Computed values

compound  space group  method  result
HgAlSe2  I4/mcm  r2SCAN+rVV10  unit cell volume (Z = 4) 392.6 Å³; volume per atom 24.54 Å³
YBiSe₂F₂  No. 6  r2SCAN+D3(BJ)  unit cell volume 121.5 Å³; number of atoms in the cell 6
magnesium tantalum fluoride (MgTaF₆)  No. 225  r2SCAN+rVV10  unit cell volume 489.4 Å³; number of atoms in the cell 32
calcium silicide (CaSi₃)  No. 139  r2SCAN  volume of the unit cell (32 atoms) 593.3 Å³; volume per atom 18.54 Å³
Ag₂HfSiO₅  No. 14  r2SCAN  cell volume V 910.8 Å³; number of formula units Z 8
Pb₃Ge₃WO₁₂  No. 146  PBEsol  unit cell volume (hexagonal axes) 974.4 Å³; number of formula units Z 3
La-Cd-Ga-Al compound LaCdGa₂Al₄  No. 123  BEEF-vdW  unit cell volume 169.6 Å³; number of formula units Z 1; volume per atom 21.21 Å³
V-Rh-Pd-Sn compound V₂RhPd₂Sn  No. 164  PBE  volume of the conventional unit cell (12 atoms) 189.8 Å³
lanthanum iridium palladium germanide (La₃Ir₂Pd₂Ge₄)  No. 71  r2SCAN  conventional cell volume (22 atoms) 458.9 Å³
gallium nitride (GaN)  No. 42  rev-vdW-DF2  cell volume 110.1 Å³; number of atoms in the cell 8
RbKS3  Cmc21  PET-OMAD-S (machine-learned potential)  conventional cell volume 550.3 Å³; number of formula units Z 4
nickel hafnium tantalum oxide (NiHfTaO₆)  No. 102  PBE  unit cell volume (18 atoms) 208.6 Å³